{"formula": "MnRhO2(SeO3)", "sg": "Pna2_1, No. 33", "xc": "r2SCAN+U+rVV10", "unit cell volume (32 atoms) [Å³]": 344.3}
{"formula": "ordered K0.5Na0.5CdSb", "sg": "P-3m1, No. 164", "xc": "PBEsol", "volume of the unit cell [Å³]": 174.7, "number of atoms in the cell": 6, "volume per atom [Å³]": 29.11}
{"formula": "Al3BSb4", "sg": "Amm2, No. 38", "xc": "revTPSS", "cell volume [Å³]": 424.4, "number of atoms in the cell": 16}
{"formula": "C4H6ON2S2", "sg": "P-1", "xc": "r2SCAN+rVV10", "unit cell volume (30 atoms) [Å³]": 333.6, "volume per atom [Å³]": 11.12}
{"formula": "NaCa2SbBr8", "sg": "P2/m", "xc": "r2SCAN+rVV10", "unit cell volume [Å³]": 380.4, "number of formula units Z": 1}
{"formula": "La5Ge3S", "sg": "P6_3/mcm, No. 193", "xc": "r²SCAN", "volume of the unit cell (Z = 2) [Å³]": 512.3}
{"formula": "Fr2CsBr5", "sg": "C2/m, No. 12", "xc": "r2SCAN+rVV10", "conventional cell volume (Z = 2) [Å³]": 625.1, "volume per atom [Å³]": 39.07}
{"formula": "Sr2CuO2F2", "sg": "I4/mmm, No. 139", "xc": "LDA", "unit cell volume (Z = 2) [Å³]": 188.9}
{"formula": "Na2CoP2O7", "sg": "P42/mnm", "xc": "r²SCAN", "unit cell volume (Z = 4) [Å³]": 613.0, "volume per atom [Å³]": 12.77}
{"formula": "Ti2Rh2AsP", "sg": "P-4m2", "xc": "vdW-DF3-opt2", "unit cell volume (6 atoms) [Å³]": 97.40}
{"formula": "ZrVCo", "sg": "Pnma, No. 62", "xc": "PBEsol", "cell volume V [Å³]": 180.8, "number of atoms in the cell": 12, "volume per atom [Å³]": 15.07}
{"formula": "Hg2ZnO3", "sg": "Cmc2_1, No. 36", "xc": "PBEsol", "unit cell volume (Z = 4) [Å³]": 365.6}
{"formula": "Hg8SSe7", "sg": "P3m1, No. 156", "xc": "PBEsol", "unit-cell volume [Å³]": 457.5, "number of formula units Z": 1}
{"formula": "PtGaGe", "sg": "Pnma, No. 62", "xc": "r²SCAN", "unit cell volume (12 atoms) [Å³]": 199.8}
{"formula": "W2BC2", "sg": "Imm2", "xc": "PBEsol", "unit cell volume (10 atoms) [Å³]": 92.04, "volume per atom [Å³]": 9.204}
{"formula": "SrGeF", "sg": "R-3m, No. 166", "xc": "HSEsol", "conventional cell volume (hexagonal axes, Z = 6) [Å³]": 365.8}